With HSE06 with spin–orbit coupling, we obtain for conduction-band electrons in BaLaAlO₄ (space group P2₁2₁2₁, #19) a highest power factor over relaxation time (300 K) of 8.0 ×10¹⁰ W/(m K² s), a highest power factor over relaxation time (600 K) of 19 ×10¹⁰ W/(m K² s) and a highest power factor over relaxation time (900 K) of 28 ×10¹⁰ W/(m K² s).
Calculations on p-type transport in CaAl2Si2-type BaCd₂As₂ (space group P3̄m1, #164) with HSE06 with spin–orbit coupling yield a highest power factor over relaxation time (with a coefficient of at least 100 microvolt per K, 300 K) of 4.9 ×10¹⁰ W/(m K² s), a highest power factor over relaxation time (with a coefficient of at least 100 microvolt per K, 600 K) of 19 ×10¹⁰ W/(m K² s) and a highest power factor over relaxation time (with a coefficient of at least 100 microvolt per K, 900 K) of 45 ×10¹⁰ W/(m K² s).
With r²SCAN with spin–orbit coupling, we obtain for p-type transport in Rb₂Mg(H₂P₂O₇)₂·2H₂O (space group P1̄, #2) (remark: The holes are so heavy that they may hop rather than move in bands, which the calculation assumes) a highest power factor over relaxation time (300 K) of 1.9 ×10¹⁰ W/(m K² s), a highest power factor over relaxation time (600 K) of 1.8 ×10¹⁰ W/(m K² s) and a highest power factor over relaxation time (900 K) of 1.8 ×10¹⁰ W/(m K² s).
With r²SCAN with spin–orbit coupling, we obtain for p-type transport in InSe (space group I4/mmm, #139) (remark: The undoped crystal's own electrons and holes change the coefficient by 10 μV/K or more up to 10²⁰ per cm³ at 300 K, up to 10²⁰ at 600 K and up to 10²⁰ at 900 K, and the second set's often at heavier doping and lower temperature too. Those values, of which some even have their sign reversed, hang on the overlap, and on giving electrons and holes the same relaxation time. r2SCAN can close a real gap. HSE06 gives these bands a gap of 0.13 eV) a highest power factor over relaxation time (300 K) of 9.9 ×10¹⁰ W/(m K² s), a highest power factor over relaxation time (600 K) of 32 ×10¹⁰ W/(m K² s) and a highest power factor over relaxation time (900 K) of 60 ×10¹⁰ W/(m K² s).
Calculations on conduction-band electrons in ilmenite-type ZnTiO₃ (space group R3̄, #148) with r²SCAN with spin–orbit coupling yield a highest power factor over relaxation time (300 K) of 34 ×10¹⁰ W/(m K² s), a highest power factor over relaxation time (600 K) of 39 ×10¹⁰ W/(m K² s) and a highest power factor over relaxation time (900 K) of 39 ×10¹⁰ W/(m K² s).
With HSE06 with spin–orbit coupling, we obtain for p-type transport in MgHgSi₂As₄ (space group I4̄, #82) a highest power factor over relaxation time (with a coefficient of at least 100 microvolt per K, 300 K) of 16 ×10¹⁰ W/(m K² s).
Calculations on conduction-band electrons in Ag₃SbSe₂S₂ (space group C2, #5) with HSE06 with spin–orbit coupling yield a highest power factor over relaxation time (with a coefficient of at least 100 microvolt per K, 600 K) of 4.6 ×10¹⁰ W/(m K² s) and a highest power factor over relaxation time (with a coefficient of at least 100 microvolt per K, 900 K) of 8.9 ×10¹⁰ W/(m K² s).
Calculations on holes in BaGaSnH (space group P3m1) with HSE06 with spin–orbit coupling yield a highest power factor over relaxation time (with a coefficient of at least 100 microvolt per K, 300 K) of 1.8 ×10¹⁰ W/(m K² s), a highest power factor over relaxation time (with a coefficient of at least 100 microvolt per K, 600 K) of 10 ×10¹⁰ W/(m K² s) and a highest power factor over relaxation time (with a coefficient of at least 100 microvolt per K, 900 K) of 24 ×10¹⁰ W/(m K² s).
With r²SCAN with spin–orbit coupling, we obtain for conduction-band electrons in Sr₅Ga₆O₁₄ (space group P2₁/c, #14) a highest power factor over relaxation time (300 K) of 2.5 ×10¹⁰ W/(m K² s), a highest power factor over relaxation time (600 K) of 7.0 ×10¹⁰ W/(m K² s) and a highest power factor over relaxation time (900 K) of 13 ×10¹⁰ W/(m K² s).
Calculations on conduction-band electrons in arsenopyrite-type RuAsS with r²SCAN with spin–orbit coupling (remark: The undoped crystal's own electrons and holes change the coefficient by 10 μV/K or more up to 10¹⁹ per cm³ at 900 K, and the second set's often at heavier doping and lower temperature too. Those values hang on the gap, and on giving electrons and holes the same relaxation time. r2SCAN usually makes a gap too narrow. HSE06 gives these bands a gap of 1.51 eV) yield a highest power factor over relaxation time (300 K) of 9.8 ×10¹⁰ W/(m K² s), a highest power factor over relaxation time (600 K) of 30 ×10¹⁰ W/(m K² s) and a highest power factor over relaxation time (900 K) of 45 ×10¹⁰ W/(m K² s).
Calculations on conduction-band electrons in NASICON-type RbSn₂(PO₄)₃ with HSE06 with spin–orbit coupling yield a highest power factor over relaxation time (300 K) of 2.9 ×10¹⁰ W/(m K² s), a highest power factor over relaxation time (600 K) of 8.1 ×10¹⁰ W/(m K² s) and a highest power factor over relaxation time (900 K) of 14 ×10¹⁰ W/(m K² s).
With r²SCAN with spin–orbit coupling, we obtain for p-type transport in KZnAs (space group P6₃/mmc, #194) (remark: The undoped crystal's own electrons and holes change the coefficient by 10 μV/K or more up to 10¹⁸ per cm³ at 900 K, and the second set's often at heavier doping and lower temperature too. Those values hang on the gap, and on giving electrons and holes the same relaxation time. r2SCAN usually makes a gap too narrow. HSE06 gives these bands a gap of 1.15 eV) a highest power factor over relaxation time (with a coefficient of at least 100 microvolt per K, 300 K) of 5.0 ×10¹⁰ W/(m K² s).
With HSE06 with spin–orbit coupling, we obtain for conduction-band electrons in CuAs₃O₈ (space group C2/m, #12) a highest power factor over relaxation time (300 K) of 4.0 ×10¹⁰ W/(m K² s), a highest power factor over relaxation time (600 K) of 11 ×10¹⁰ W/(m K² s) and a highest power factor over relaxation time (900 K) of 18 ×10¹⁰ W/(m K² s).
With HSE06 with spin–orbit coupling, we obtain for conduction-band electrons in AgC₆F₅ (space group Cmcm, #63) a highest power factor over relaxation time (300 K) of 24 ×10¹⁰ W/(m K² s), a highest power factor over relaxation time (600 K) of 38 ×10¹⁰ W/(m K² s) and a highest power factor over relaxation time (900 K) of 46 ×10¹⁰ W/(m K² s).
Calculations on p-type transport in Mg₂SeS (space group I4̄2d, #122) with HSE06 with spin–orbit coupling yield a highest power factor over relaxation time (300 K) of 15 ×10¹⁰ W/(m K² s), a highest power factor over relaxation time (600 K) of 32 ×10¹⁰ W/(m K² s) and a highest power factor over relaxation time (900 K) of 43 ×10¹⁰ W/(m K² s).
With HSE06 with spin–orbit coupling, we obtain for p-type transport in cubic K₂Sn₂O₃ a highest power factor over relaxation time (300 K) of 2.0 ×10¹⁰ W/(m K² s), a highest power factor over relaxation time (600 K) of 5.5 ×10¹⁰ W/(m K² s) and a highest power factor over relaxation time (900 K) of 9.9 ×10¹⁰ W/(m K² s).